Computed values

BaMn(SeO<sub>4</sub>)<sub>2</sub> [R-3] by r2SCAN+U => per-axis rms displacement of Ba atoms from equilibrium at 0 K 0.042 Å, per-axis rms displacement of Mn atoms from equilibrium at 0 K 0.046 Å, per-axis rms displacement of Se atoms from equilibrium at 0 K 0.038 Å, per-axis rms displacement of O atoms from equilibrium at 0 K 0.065 Å
Ba4Re6O19 [I23] by r2SCAN => PDOS(E<sub>F</sub>) of barium 5d orbitals per eV per atom of Ba 0.034, PDOS(E<sub>F</sub>) of rhenium 5d orbitals per eV per atom of Re 1.02, PDOS(E<sub>F</sub>) of oxygen 2p orbitals per eV per atom of O 0.18
Ti<sub>2</sub>AlB<sub>2</sub> [Cmmm] by isotropic Eliashberg theory in r2SCAN => superconducting T<sub>c</sub> within the isotropic approximation to Eliashberg theory 0.0 K
B31 nickel monosilicide, dilute As solute by r2SCAN (remark: it replaces Si) => solution energy E<sub>sol</sub> at solute saturation 0.53 eV, solute-induced volume change 3.6 Å³ per solute atom